formula, symmetry, theory, average interband dielectric loss factor ε″ over the 800–2500 nm band
Rh9 Ti2 W1, "R3m, no. 160", r²SCAN, 50
Ge3 Ru2 Y1, "Cmcm, no. 63", r²SCAN, 26